In experiments on CoGa (Pm-3m), the formation enthalpy is -71 kJ/mol (B2). Within r²SCAN+rVV10, B2 CoGa (Pm-3m, no. 221) is found to have a formation enthalpy of -0.21 eV atom⁻¹.
C15 TaBe$_2$ was studied in PET-MAD-S 1.6 (machine-learned potential), where its formation enthalpy equals -0.22 eV atom⁻¹.
Within GGA-PBE, TiCo$_3$B$_2$ (P6/mmm, no. 191) is found to have a formation enthalpy of -0.47 eV atom⁻¹.
LaYCCl$_2$ (P3m1, no. 156) was studied in HSE06+D3, where its formation enthalpy equals -1.67 eV atom⁻¹.
Cs$_2$P$_4$O$_{11}$ (P1, no. 1) was studied in r²SCAN, where its formation enthalpy equals -2.33 eV atom⁻¹.
RbTlBr$_3$ (C2/m, no. 12) was studied in r²SCAN+rVV10, where its formation enthalpy equals -1.20 eV atom⁻¹.
Lu$_4$Pd$_3$ (I4/mmm, no. 139) was studied in r²SCAN, where its formation enthalpy equals -0.78 eV atom⁻¹.
Within r²SCAN+U, BaSrMnWO6 (F-43m, #216) is found to have a formation enthalpy of -2.77 eV atom⁻¹.
Ca2CoMoO6 (R3, rhombohedral) was studied in r²SCAN+U, where its formation enthalpy equals -2.47 eV atom⁻¹.
Within r²SCAN, CsMgI$_3$ (cesium magnesium iodide) (Pm-3m, no. 221) is found to have a formation enthalpy of -1.43 eV atom⁻¹.
Ti$_5$Nb$_5$Ge$_6$ (Amm2, no. 38) was studied in r²SCAN, where its formation enthalpy equals -0.63 eV atom⁻¹.
Cs$_2$Ge$_2$O$_3$ (I2$_1$3, no. 199) was studied in r²SCAN+rVV10, where its formation enthalpy equals -1.62 eV atom⁻¹.